compound & symmetry & system & theory & remark & result \\
\hline
As1 In1 S3 & Cmc2$_1$ & In antisite on the As site (In$_{As}$) & DFT-HSE06 & further charges may be stable & (0/2-) thermodynamic transition level above the valence band edge 1.09 eV; (0/2-) thermodynamic transition level below the conduction band edge 0.41 eV \\
Ir6 Sc1 W1 & P4/mmm & - & DFT-r2SCAN & - & plasma frequency 4.96 eV; √⟨v_F²⟩ 5.54 ×10⁵ m/s; bulk resistivity × electron mean free path 11.9 ×10⁻¹⁶ Ω m²; ω$_p$,min 4.75 eV; ω$_p$,max 5.06 eV; ρλ along the most favorable axis 11.7 ×10⁻¹⁶ Ω m² \\
YScAl2N4 & I-4m2 & - & LMBJ & - & directionally averaged hole effective mass (harmonic mean) 0.507 m_e \\
Ba1 O5 Pt1 Sm2 & P4/mbm & - & DFT-HSE06 & 4f levels left out & calculated E$_g$^dir 4.02 eV; calculated band gap with SOC 3.75 eV \\
Ni2 Sn2 Th1 & P4/nmm & - & DFT-r2SCAN & - & 5s orbital population per Sn atom (occupied states) 1.3; E$_F$-referenced center of mass of the occupied Sn 5s partial DOS -7.98 eV; 5p orbital population per Sn atom (occupied states) 2.9; E$_F$-referenced center of mass of the occupied Sn 5p partial DOS -3.21 eV \\
Ag1 Ca1 F6 Pd1 & C2/c & - & DFT-r2SCAN & - & energy above hull (E$_{hull}$) 83 meV per atom; E$_{coh}$ per atom 3.88 eV atom⁻¹; mass per unit volume 4.51 g/cm3 \\
monolayer TiS3 on Ru(10-10) & - & - & r2SCAN+rVV10 with HSE06 band edges & the sheet didn't stay whole; this method failed a lab check: a barrier's change between two contacts, against spectra & barrier height Φ$_{Bn}$ 0.06 eV; barrier height Φ$_{Bp}$ 1.055 eV \\
Ag1 Cu1 Zn2 & P4/mmm & - & DFT-r2SCAN & - & interband imaginary permittivity ε″ at 3 eV 9.2; interband imaginary permittivity ε″ at 5 eV 4.2 \\